{"formula": "MoReTe4", "sg": "P-6m2", "xc": "LDA (VWN)", "total magnetic moment [μB/formula unit]": 0.00}
{"formula": "Ta2Fe2Ir3Rh", "sg": "Fmmm, #69", "xc": "AM05", "remark": "another spin order may be lower", "magnetic moment [μB/formula unit]": 3.26}
{"formula": "chromium antimony trisulfide", "sg": "Pnma, #62", "xc": "r2SCAN+rVV10", "magnetic moment per formula unit [μB]": 3.0}
{"formula": "Ti4Co3Pt", "sg": "C2/m, #12", "xc": "optPBE-vdW", "net magnetic moment [μB per formula unit]": 0.46}
{"formula": "Mg2Cd2O3(OH)2", "sg": "P-3m1, #164", "xc": "r2SCAN+rVV10", "net magnetic moment [μB per formula unit]": 0.00}
{"formula": "ScV2O6", "sg": "Cm", "xc": "DFT-HSE06", "remark": "the magnetic order is undecided", "net moment [μB/formula unit]": 1.00}
{"formula": "Hf2CrN3", "sg": "Immm, #71", "xc": "OFR2", "remark": "another spin order may be lower", "net magnetic moment [μB/formula unit]": 2.45}
{"formula": "BaBi2", "sg": "P21/m", "xc": "DFT-r2SCAN", "magnetic moment [μB per formula unit]": 0.00}
{"formula": "Ni3Fe", "sg": "C2/m, #12", "xc": "DFT-r2SCAN", "total spin moment per formula unit [μB]": 5.01}
{"formula": "Na2TlInS4", "sg": "I-4, #82", "xc": "DFT-r2SCAN", "net moment [μB/formula unit]": 0.00}
{"formula": "Sr2U(SeH)Se4", "sg": "Cmc21", "xc": "r2SCAN+rVV10", "magnetic moment [μB/formula unit]": 0.00}
{"formula": "LiNbO3-type LiOsO3", "sg": "R3c", "xc": "DFT-r2SCAN", "net magnetic moment [μB/formula unit]": 0.00}
{"formula": "PuGa3", "sg": "Pm-3m", "xc": "DFT-HSE06", "net magnetic moment [μB/formula unit]": 0.00}
{"formula": "Cu3ScSe3", "sg": "R-3, #148", "xc": "DFT-HSE06", "total magnetic moment per formula unit [μB]": 0.00}
{"formula": "ZrCo4Pt", "sg": "F-43m", "xc": "DFT-r2SCAN", "magnetic moment per formula unit [μB]": 6.73}
{"formula": "BaLa7Mg5Nb3O24", "sg": "P1, #1", "xc": "DFT-HSE06", "magnetic moment [μB/formula unit]": 0.00}